[r2SCAN] Ni2ZrSb (space group P63/mmc): cell volume (8 atoms) = 126.4 Å³
[PBEsol] orthorhombic Ni₂GaAs (space group Pmc2₁, #26): unit cell volume = 105.4 Å³, number of atoms in the cell = 8
[PBEsol] orthorhombic LaPdSn₂ (space group Cmcm, #63): conventional cell volume = 394.1 Å³, number of atoms in the cell = 16
[r2SCAN+rVV10] tetragonal KSbF₆ (space group P4₂/mcm, #132): unit-cell volume (16 atoms) = 257.0 Å³
[PBEsol] cubic La₂FeVS₆ (space group Fm3̄m, #225): unit-cell volume = 748.4 Å³, number of atoms in the cell = 40, volume per atom = 18.71 Å³
[rev-vdW-DF2] SnHgS2 (space group P4mm): unit-cell volume (4 atoms) = 99.53 Å³
[SevenNet-0 (machine-learned potential)] triclinic Ge₄SnSiN₈ (space group P1, #1): unit-cell volume = 166.9 Å³, number of atoms in the cell = 14, volume per atom = 11.92 Å³
[LDA] orthorhombic Sc₂In₃Al₃N₈ (space group Cmm2, #35): cell volume = 412.0 Å³, number of formula units Z = 2
[PBEsol] rhombohedral Ga₅B₂P₄Sb₃ (space group R3m, #160): volume of the conventional unit cell (hexagonal axes) = 864.1 Å³, number of formula units Z = 3
[PET-OMAD-S (machine-learned potential)] tetragonal Ba₂GaSbO₆ (space group P4/mmm, #123): volume of the conventional unit cell = 132.6 Å³, number of formula units Z = 1, volume per atom = 13.26 Å³
[MS0] tetragonal Mg₂HfZrRh₂Ga₂ (space group P4̄m2, #115): volume of the unit cell = 133.8 Å³, number of atoms in the cell = 8, volume per atom = 16.72 Å³
[r2SCAN] wurtzite AlAs (space group P63mc): unit cell volume = 91.55 Å³, number of atoms in the cell = 4, volume per atom = 22.89 Å³
[PBEsol] Zr2NiCu (space group P21/m): volume of the unit cell = 132.7 Å³, number of atoms in the cell = 8
[r2SCAN] monoclinic MgTeSe₄ (space group P2/c, #13): conventional cell volume (Z = 2) = 327.5 Å³, volume per atom = 27.29 Å³
[PBEsol] monoclinic TaNb₂VO₁₀ (space group Pm, #6): cell volume = 187.3 Å³, number of atoms in the cell = 14
[PET-OMat-S (machine-learned potential)] tetragonal GaPd₆Te (space group P4/mmm, #123): conventional cell volume (8 atoms) = 128.3 Å³
[r2SCAN] monoclinic GaAlAsP (space group Cm, #8): unit cell volume = 517.9 Å³, number of formula units Z = 6
[r2SCAN] tetragonal SrCoCuGe₂ (space group I4̄m2, #119): unit cell volume = 182.2 Å³, number of atoms in the cell = 10
[r2SCAN] Ca3Al4B12 (space group I4/mmm): unit cell volume (38 atoms) = 484.9 Å³
[PBE0] tetragonal HfAu₂ (space group I4/mmm, #139): volume of the unit cell (6 atoms) = 110.2 Å³, volume per atom = 18.36 Å³
[PBEsol] rhombohedral ordered HgS₀.₂Te₀.₈ (space group R3m, #160): volume of the unit cell (hexagonal axes, 30 atoms) = 981.3 Å³
[r2SCAN+SOC] orthorhombic Mo₂IrCu (space group Fmmm, #69): conventional cell volume = 227.1 Å³, number of formula units Z = 4
[vdW-DF-cx] tetragonal WZnAl₂ (space group I4/mmm, #139): cell volume = 117.7 Å³, number of atoms in the cell = 8
[r2SCAN] tetragonal Li₂SrSnO₄ (space group I4̄2m, #121): unit cell volume (Z = 2) = 203.0 Å³
[r2SCAN+rVV10] RbSnI3 (space group Pm-3m): unit-cell volume (Z = 1) = 231.4 Å³
[r2SCAN] tetragonal Fe₈GaSn₅Ge₂ (space group I4/mmm, #139): volume of the unit cell (32 atoms) = 434.9 Å³, volume per atom = 13.59 Å³
[r2SCAN] Hf2O(AsO4)2 (space group C2/m): conventional cell volume (Z = 4) = 729.0 Å³, volume per atom = 14.02 Å³
[HSE06] cubic BaMgGe (space group P2₁3, #198): cell volume = 385.3 Å³, number of atoms in the cell = 12, volume per atom = 32.11 Å³
[PBEsol] TiAgCuAl (space group P4mm): unit cell volume = 58.95 Å³, number of atoms in the cell = 4
[r2SCAN] orthorhombic Ca₂Au₇ (space group Cmcm, #63): volume of the conventional unit cell = 724.3 Å³, number of formula units Z = 4, volume per atom = 20.12 Å³
[PBE] cubic Li₃NiAs₂ (space group Pn3̄m, #224): unit cell volume (Z = 2) = 192.8 Å³
[PBEsol] rhombohedral Zr₆MnRu₃Al₂O₂ (space group R3̄m, #166): conventional cell volume (hexagonal axes, Z = 6) = 1269 Å³